Task: estimate the DFT (r2SCAN) result for Mg2PdAu5 (Pbam).
Answer: E_above_hull 14 meV per atom, crystal binding energy relative to isolated atoms 3.54 eV/atom, N(EF) 0.33 per eV per atom, γ_bare 6.24 mJ/(mol K²), density ρ 14.07 g/cm³ and SOC-corrected formation energy -0.469 eV/atom

Q: What does DFT (r2SCAN) give for Sr₂Pd₃Sb₂ (C2/m)?
A: The E_above_hull is 121 meV per atom, the crystal binding energy relative to isolated atoms is 3.80 eV/atom, the N(EF) is 0.39 per eV per atom, the γ_bare is 6.51 mJ/(mol K²), the density ρ is 7.27 g/cm³ and the SOC-corrected formation energy is -0.794 eV/atom.

Q: What does DFT (r2SCAN) give for CuCr₄GeS₈ (F4̄3m)?
A: The E_above_hull is 4 meV per atom, the crystal binding energy relative to isolated atoms is 4.11 eV/atom, the N(EF) is 0.11 per eV per atom, the γ_bare is 3.6 mJ/(mol K²) and the density ρ is 4.00 g/cm³.

Task: estimate the DFT (r2SCAN) result for YSc2Ag3 (P4/mmm).
Answer: E_above_hull 8 meV per atom, crystal binding energy relative to isolated atoms 3.74 eV/atom, N(EF) 0.67 per eV per atom, γ_bare 9.42 mJ/(mol K²) and density ρ 6.58 g/cm³